Task: estimate the r2SCAN result for MgCa$_{3}$O (Pm$\bar{3}$m, #221).
Answer: wavenumber of the lowest-lying optical phonon at the Brillouin zone centre (negative if imaginary) 157.4 cm^-1, mean coefficient of linear thermal expansion at T = 300 K 19.91 10⁻⁶/K, thermodynamic Grüneisen parameter γ$_{th}$ at 300 K 1.651, C$_{p}$ at 300 K 121.85 J/(mol K) and standard entropy at 298.15 K 156.30 J/(mol K)

Task: estimate the r2SCAN result for CoTaHf (Fmmm, #69).
Answer: E_above_hull 104 meV per atom, atomisation energy per atom 6.52 eV per atom, total density of states (TDOS) at E$_{F}$ 0.78 per eV per atom, unrenormalized Sommerfeld coefficient γ$_{0}$ 5.52 mJ/(mol K²), crystallographic density D$_{x}$ 14.2 g/cm^3 and E$_{form}$ (SOC) -0.186 eV per atom

Task: estimate the PBEsol+DMFT result for SnNb$_{2}$Zr$_{2}$Ge (Cmcm, #63).
Answer: Sommerfeld coefficient γ 8.166 mJ/(mol K²)

Q: What does r2SCAN give for ScHfCu2Ge2 (P3m1)?
A: The E_above_hull is 50 meV per atom, the atomisation energy per atom is 4.90 eV per atom, the total density of states (TDOS) at E$_{F}$ is 0.38 per eV per atom, the unrenormalized Sommerfeld coefficient γ$_{0}$ is 5.34 mJ/(mol K²), the crystallographic density D$_{x}$ is 8.55 g/cm^3 and the E$_{form}$ (SOC) is -0.576 eV per atom.

Task: estimate the r2SCAN result for Zn$_{2}$Pt$_{9}$Ti (P4/mmm, #123).
Answer: E_above_hull 3 meV per atom, atomisation energy per atom 5.48 eV per atom, total density of states (TDOS) at E$_{F}$ 0.77 per eV per atom, unrenormalized Sommerfeld coefficient γ$_{0}$ 21.7 mJ/(mol K²), crystallographic density D$_{x}$ 18.04 g/cm^3 and E$_{form}$ (SOC) -0.562 eV per atom

Task: estimate the r2SCAN result for a-Co$_{74}$B$_{19}$C$_{7}$ (remark: a learned potential made the glass).
Answer: vibrational entropy S$_{vib}$ at 300 K 2.84 k_B per atom and zero-point energy 53.0 meV per atom

Q: What does r2SCAN give for NbNaO$_{2}$F$_{2}$ (P2$_{1}$/c, #14)?
A: The vibrational entropy at 50 K is 10.8 J/(mol K), the vibrational entropy at 100 K is 37.2 J/(mol K), the vibrational entropy at 200 K is 93.0 J/(mol K), the vibrational entropy at 298 K is 137.4 J/(mol K), the vibrational entropy at 600 K is 229.8 J/(mol K) and the vibrational entropy at 1000 K is 303.0 J/(mol K).

Q: What does r2SCAN+rVV10 give for TlCu(SeO4)(OH) (P21/m)?
A: The vibrational entropy at 50 K is 37.8 J/(mol K), the vibrational entropy at 100 K is 85.5 J/(mol K), the vibrational entropy at 200 K is 162.0 J/(mol K), the vibrational entropy at 298 K is 221.4 J/(mol K), the vibrational entropy at 600 K is 347.4 J/(mol K) and the vibrational entropy at 1000 K is 451.8 J/(mol K).

Task: estimate the r2SCAN result for Pd6GaSn2 (P-62m).
Answer: E_above_hull 1 meV per atom, atomisation energy per atom 4.34 eV per atom, total density of states (TDOS) at E$_{F}$ 0.33 per eV per atom, unrenormalized Sommerfeld coefficient γ$_{0}$ 6.93 mJ/(mol K²), crystallographic density D$_{x}$ 10.69 g/cm^3 and E$_{form}$ (SOC) -0.559 eV per atom

Q: What does PBEsol+DMFT give for PdAg$_{3}$Co$_{12}$ (P$\bar{6}$m2, #187)?
A: The Sommerfeld coefficient γ is 294.2 mJ/(mol K²).

Q: What does harmonic phonons (r2SCAN+U, with PBEsol+U's Born charges) give for Cu$_{3}$O$_{4}$ (P4/m, #83)?
A: The first phononic bandgap edge ratio f$_{upper}$/f$_{lower}$ from r2SCAN+U (1 when there is no gap) is 1, the r2SCAN+U ZPE is 71.0 meV per atom, the lattice vibrational entropy at 298 K from r²SCAN+U harmonic phonons is 129.5 J/(mol K) and the r2SCAN+U harmonic constant-volume heat capacity at 298 K is 128.8 J/(mol K).

Task: estimate the r2SCAN result for Ga$_{2}$SrBa$_{2}$Si$_{2}$ (Immm, #71).
Answer: E_above_hull 2 meV per atom, atomisation energy per atom 3.55 eV per atom, total density of states (TDOS) at E$_{F}$ 0.29 per eV per atom, unrenormalized Sommerfeld coefficient γ$_{0}$ 4.76 mJ/(mol K²) and crystallographic density D$_{x}$ 4.53 g/cm^3

Task: estimate the PBEsol+DMFT result for VNb$_{3}$N$_{5}$ (Cm, #8).
Answer: Sommerfeld coefficient γ 12.024 mJ/(mol K²)

Q: What does r2SCAN+rVV10 give for UInNa$_{2}$Te$_{4}$ (P2/m, #10)?
A: The E_above_hull is 35 meV per atom, the atomisation energy per atom is 3.53 eV per atom, the total density of states (TDOS) at E$_{F}$ is 0.20 per eV per atom, the unrenormalized Sommerfeld coefficient γ$_{0}$ is 3.76 mJ/(mol K²), the crystallographic density D$_{x}$ is 6.02 g/cm^3 and the E$_{form}$ (SOC) is -0.908 eV per atom.

Q: What does PBEsol+DMFT give for TcCl$_{3}$ (C2/m, #12)?
A: The Sommerfeld coefficient γ is 32.516 mJ/(mol K²).

Q: What does PBEsol give for HgCdSe$_{2}$ (I$\bar{4}$2d, #122)?
A: The wavenumber of the lowest-lying optical phonon at the Brillouin zone centre (negative if imaginary) is 24.44 cm^-1, the thermodynamic Grüneisen parameter γ$_{th}$ at 300 K is 0.295, the C$_{p}$ at 300 K is 96.76 J/(mol K) and the standard entropy at 298.15 K is 186.76 J/(mol K).

Q: What does PBEsol+DMFT give for Co3Ge (Pm-3m)?
A: The Sommerfeld coefficient γ is 47.96 mJ/(mol K²).

Q: What does r2SCAN give for In$_{7}$Cu$_{2}$Ca$_{3}$ (R$\bar{3}$m, #166)?
A: The E_above_hull is 116 meV per atom, the atomisation energy per atom is 2.91 eV per atom, the total density of states (TDOS) at E$_{F}$ is 0.36 per eV per atom, the unrenormalized Sommerfeld coefficient γ$_{0}$ is 10.3 mJ/(mol K²) and the crystallographic density D$_{x}$ is 6.06 g/cm^3.

Q: What does PBEsol give for InSc$_{2}$Al (P4/mmm, #123)?
A: The mean coefficient of linear thermal expansion at T = 300 K is 13.20 10⁻⁶/K, the thermodynamic Grüneisen parameter γ$_{th}$ at 300 K is 1.556, the C$_{p}$ at 300 K is 97.68 J/(mol K) and the standard entropy at 298.15 K is 129.48 J/(mol K).

Q: What does r2SCAN give for Y4BiSeS2 (P2/m)?
A: The E_above_hull is 53 meV per atom, the atomisation energy per atom is 5.27 eV per atom, the total density of states (TDOS) at E$_{F}$ is 0.35 per eV per atom, the unrenormalized Sommerfeld coefficient γ$_{0}$ is 6.48 mJ/(mol K²), the crystallographic density D$_{x}$ is 6.04 g/cm^3 and the E$_{form}$ (SOC) is -1.867 eV per atom.

Q: What does PBEsol+DMFT give for Ru$_{2}$CaC$_{2}$ (Fddd, #70)?
A: The Sommerfeld coefficient γ is 2.250 mJ/(mol K²).

Q: What does PBEsol+DMFT give for AgPdY$_{2}$ (P4/mmm, #123) (-2% (110) biaxial strain)?
A: The Sommerfeld coefficient γ is 7.776 mJ/(mol K²).

Q: What does r2SCAN give for TiCoIrAl (F-43m)?
A: The E_above_hull is 0.0 meV per atom, the atomisation energy per atom is 5.93 eV per atom, the total density of states (TDOS) at E$_{F}$ is 0.28 per eV per atom, the unrenormalized Sommerfeld coefficient γ$_{0}$ is 2.68 mJ/(mol K²), the crystallographic density D$_{x}$ is 10.07 g/cm^3 and the E$_{form}$ (SOC) is -0.894 eV per atom.

Q: What does r2SCAN give for PdSn$_{4}$ with Ni substituted for 2 of the 4 Pd atoms?
A: The volume change vs. the unreacted elements is -4.66 %, the formation energy (E$_{form}$) is -0.176 eV/atom and the energy above the convex hull of competing phases is 0.0073 eV/atom.

Task: estimate the r2SCAN+U result for Ru$_{3}$FeO$_{6}$ (Cmmm, #65).
Answer: E_above_hull 162 meV per atom, total density of states (TDOS) at E$_{F}$ 0.35 per eV per atom, unrenormalized Sommerfeld coefficient γ$_{0}$ 8.3 mJ/(mol K²) and crystallographic density D$_{x}$ 6.83 g/cm^3

Q: What does r2SCAN give for RuCoCaC$_{2}$ (I$\bar{4}$m2, #119)?
A: The E_above_hull is 173 meV per atom, the atomisation energy per atom is 5.63 eV per atom, the total density of states (TDOS) at E$_{F}$ is 0.36 per eV per atom, the unrenormalized Sommerfeld coefficient γ$_{0}$ is 4.20 mJ/(mol K²) and the crystallographic density D$_{x}$ is 5.80 g/cm^3.

Task: estimate the PBEsol+DMFT result for NbW$_{2}$Si$_{6}$ (Fmmm, #69).
Answer: Sommerfeld coefficient γ 5.814 mJ/(mol K²)

Task: estimate the r2SCAN+rVV10 result for CaAl2Si2-type Mg$_{2}$BaAs$_{2}$ (P$\bar{3}$m1, #164).
Answer: heat capacity at 50 K and constant volume 37.0 J/(mol K), heat capacity at 100 K and constant volume 78.5 J/(mol K), heat capacity at 200 K and constant volume 109.0 J/(mol K), heat capacity at 298 K and constant volume 117.0 J/(mol K), heat capacity at 600 K and constant volume 122.5 J/(mol K) and heat capacity at 1000 K and constant volume 124.0 J/(mol K)

Task: estimate the r2SCAN result for MgIr2Al3 (Cmmm).
Answer: E_above_hull 83 meV per atom, atomisation energy per atom 5.18 eV per atom, total density of states (TDOS) at E$_{F}$ 0.23 per eV per atom, unrenormalized Sommerfeld coefficient γ$_{0}$ 3.30 mJ/(mol K²), crystallographic density D$_{x}$ 7.71 g/cm^3 and E$_{form}$ (SOC) -0.701 eV per atom

Task: estimate the PBEsol+DMFT result for WVS3Se (R3m).
Answer: Sommerfeld coefficient γ 13.512 mJ/(mol K²)

Q: What does r2SCAN+rVV10 give for GeSbTe3 (R-3)?
A: The heat capacity at 50 K and constant volume is 67.0 J/(mol K), the heat capacity at 100 K and constant volume is 99.5 J/(mol K), the heat capacity at 200 K and constant volume is 117.0 J/(mol K), the heat capacity at 298 K and constant volume is 121.0 J/(mol K), the heat capacity at 600 K and constant volume is 124.0 J/(mol K) and the heat capacity at 1000 K and constant volume is 124.5 J/(mol K).

Task: estimate the PET-OMAD-S (machine-learned potential) result for Al$_{2}$InPAs$_{2}$ (P3m1, #156).
Answer: wavenumber of the lowest-lying optical phonon at the Brillouin zone centre (negative if imaginary) 44.31 cm^-1, mean coefficient of linear thermal expansion at T = 300 K 3.109 10⁻⁶/K, linear thermal expansivity normal to the c-axis at 300 K 3.139 10⁻⁶/K, linear expansion coefficient α$_{∥c}$ at 300 K 3.047 10⁻⁶/K, thermodynamic Grüneisen parameter γ$_{th}$ at 300 K 0.394 and C$_{p}$ at 300 K 134.40 J/(mol K)